Computed values

r²SCAN+rVV10 run on Pt1 S4 Sn1 (No. 12), at 300 K finished: median velocity of phonons carrying heat along the best-conducting direction = 2.9 km s⁻¹, median relaxation time of heat-carrying phonons along the highest-κ direction = 34 ps
r²SCAN+rVV10 run on niobium oxide diiodide (NbOI2) (No. 5), at 600 K finished: median velocity of phonons carrying heat along the best-conducting direction = 4.1 km s⁻¹, median relaxation time of heat-carrying phonons along the highest-κ direction = 3.1 ps
r2SCAN run on kieserite (MgSO4·H2O), at 300 K finished: median speed of heat-carrying phonons = 3.1 km s⁻¹
r2SCAN run on Ag1 Cu1 O8 Se2 (No. 2), at 300 K finished: median velocity of phonons carrying heat along the best-conducting direction = 2.1 km s⁻¹, median relaxation time of heat-carrying phonons along the highest-κ direction = 6.8 ps
r²SCAN+rVV10 run on Br2 Nb1 Se2 (No. 12), at 300 K finished: median velocity of phonons carrying heat along the best-conducting direction = 2.1 km s⁻¹, median relaxation time of heat-carrying phonons along the highest-κ direction = 18 ps